DFT results

Compound  Symmetry  Method  Remark  net magnetization [μB/atom]
Am₂O₂S  P3̄m1  DFT-r2SCAN  -  2.4
CrMnPt₆  P4/mmm  DFT-PBEsol  -  0.8
Rb24La7ReSb16O48  Cm  DFT-r2SCAN  the magnetic order is undecided  0.0
ScIn₃S₆  Pmm2  r2SCAN+rVV10  -  0.0